First-principles data

## Mg₂ZnO₃ [I4/mmm]
hybrid DFT (HSE06) results
unit cell volume: 113.4 Å³
number of formula units Z: 2

## Ti₃Mo₃Sb₂ [R32]
hybrid DFT (HSE06) results
unit cell volume (hexagonal axes): 394.0 Å³
number of formula units Z: 3

## La4Zn2O [Fd-3m]
r2SCAN+rVV10 results
unit cell volume (112 atoms): 2772 Å³
volume per atom: 24.75 Å³

## Na₂TcI₆ [P-31m]
r2SCAN+rVV10 results
unit cell volume: 316.2 Å³
number of atoms in the cell: 9